Computed values

Within r²SCAN, the La 3d XPS peak of IrNiLaO6 (P312, #149) (reference: fcc lanthanum, in space group 225) is found to have an initial state part of the shift of -2.25 eV and a screening part of the shift of 2.47 eV.
SrBiSb (Cmcm) was studied in r²SCAN+rVV10, where its mean Bader charge (Sr) equals 1.36 e, its mean Bader charge (Bi) equals -0.54 e and its mean Bader charge (Sb) equals -0.82 e.
Within r²SCAN+rVV10, SrLaAgSe3 (Pnma) (at 300 K) is found to have a lattice thermal conductivity within one 100 nm grain (a) of 0.84 W/(m K), a lattice thermal conductivity within one 100 nm grain (b) of 1.4 W/(m K) and a lattice thermal conductivity within one 100 nm grain (c) of 0.60 W/(m K).
CuPtFe (Imm2, #44) was studied in r²SCAN, where its elastic constant (C11) equals 327 GPa, its elastic constant (C12) equals 158 GPa, its elastic constant (C13) equals 106 GPa, its elastic constant (C22) equals 247 GPa, its elastic constant (C23) equals 177 GPa and its elastic constant (C33) equals 333 GPa.
Hole-type charge carriers in AuCu3S2 (P1, #1) was studied in r²SCAN+SOC (remark: The undoped crystal's own electrons and holes change the coefficient by 10 μV/K or more up to 10¹⁸ per cm³ at 600 K and up to 10¹⁹ at 900 K, and the second set's often at heavier doping and lower temperature too. Those values, of which some even have their sign reversed, hang on the gap, and on giving electrons and holes the same relaxation time. r2SCAN usually makes a gap too narrow. HSE06 gives these bands a gap of 1.12 eV), where its Seebeck coefficient at 900 K (doping 1e+18 per cm³) equals -83 μV/K, its Seebeck coefficient at 900 K (doping 1e+19 per cm³) equals 243 μV/K, its Seebeck coefficient at 900 K (doping 1e+20 per cm³) equals 235 μV/K and its Seebeck coefficient at 900 K (doping 1e+21 per cm³) equals 124 μV/K.
Within r²SCAN, CaIrO3-type ZnNaF3 is found to have an isochoric specific heat at 298 K of 0.756 J/(g K).
Ta4Rh5Sb5 (I-4) was studied in r²SCAN, where its bulk over shear modulus equals 2.53, its longitudinal sound speed equals 4.77 km/s, its transverse sound speed equals 2.43 km/s, its mean sound speed equals 2.72 km/s, its Debye temperature equals 295 K and its minimum lattice thermal conductivity equals 0.71 W/(m K).
Within r²SCAN+U, Ni2GdO4 (C2/c, #15) is found to have a bulk over shear modulus of 2.40, a longitudinal sound speed of 5.97 km/s, a transverse sound speed of 3.09 km/s, a mean sound speed of 3.46 km/s, a Debye temperature of 461 K and a minimum lattice thermal conductivity of 1.4 W/(m K).
InNiSr (C2/m, #12) was studied in r²SCAN, where its field gradient Vzz (Sr) equals -4.30 ×10²¹ V/m², its field gradient's asymmetry (Sr) equals 0.05, its quadrupole coupling size (Sr) equals 31.7 MHz, its highest NQR line (Sr) equals 5.28 MHz, its field gradient Vzz (Ni) equals 2.50 ×10²¹ V/m² and its field gradient's asymmetry (Ni) equals 0.15.
Within r²SCAN, CoPt2 (Cmcm) is found to have a sizes of spin moments (with spin-orbit coupling, Co) of 2.23 μB, a sizes of spin moments (with spin-orbit coupling, Pt) of 0.35 μB and a net spin moment (with spin-orbit coupling) of 2.80 μB per formula unit.
Within r²SCAN, a Cu3LaO4(110) slab (Pm-3n, #223) is found to have a surface energy of 0.88 J/m².
half-Heusler BiCuMg was studied in r²SCAN+SOC (remark: The undoped crystal's own electrons and holes change the coefficient by 10 μV/K or more up to 10²¹ per cm³ at 300 K, up to 10²¹ at 600 K and up to 10²¹ at 900 K, and the second set's often at heavier doping and lower temperature too. Those values, of which some even have their sign reversed, hang on the overlap, and on giving electrons and holes the same relaxation time. r2SCAN can close a real gap. HSE06 gives these bands no gap), where its undoped Seebeck coefficient with scattering by density of states (300 K) equals -2 μV/K, its undoped Seebeck coefficient with scattering by density of states (600 K) equals -4 μV/K and its undoped Seebeck coefficient with scattering by density of states (900 K) equals -6 μV/K.
Bi2YS4Cl (C2/m, #12) was studied in r²SCAN+SOC, where its valence spin splitting equals 0.00 meV, its valence spin splitting coefficient α equals 0.00 eV Å, its conduction spin splitting equals 0.00 meV and its conduction spin splitting coefficient α equals 0.00 eV Å.
Within MS0, Pd incorporated on the Cu sublattice in BiCu4Ag (F-43m, #216) (1 in every 16 substituted) is found to have a density of states within about 0.4 eV of the Fermi level of 0.298 states/eV per atom.
Within rSCAN, hexagonal VSi2 (remark: doubtful: it includes the strain energy of another functional's geometry) is found to have an energy of formation of -0.45 eV per atom. Experimentally, VSi2 (P6222) has a formation enthalpy of -122 kJ/mol (298 K, Knudsen effusion mass spectrometry).
Within r²SCAN, MgGa2F6 (C2/c) is found to have a nearest neighbours (Ga–F) of 1.89 Å and a nearest neighbours (Mg–F) of 1.91 Å.